Computed values

1. Br3 Hg1 Li1 in C2/m: LDA V/N 27 Å3/atom
2. Ga2 Mn3 Si4 in Cmcm: r²SCAN V/N 13 Å3/atom
3. BaMgAg2V2O8 in P-3, -0.8% uniaxial strain along [0001]: PBEsol V/N 13 Å3/atom
4. cristobalite-type phosphorus oxynitride in I2$_{1}$2$_{1}$2$_{1}$: HSE06 V/N 13 Å3/atom
5. Al6 Ca1 Cu4 in P$\bar{6}$m2: r²SCAN V/N 16 Å3/atom
6. Ag2 Te3 in Immm: r²SCAN V/N 29 Å3/atom
7. O3 Pd1 Te1 in P2$_{1}$/m, +2% (001) biaxial strain: r2SCAN+rVV10 V/N 15 Å3/atom
8. In1 O7 Pb2 Y1 in Imma: PET-OMat-S (machine-learned potential) V/N 14 Å3/atom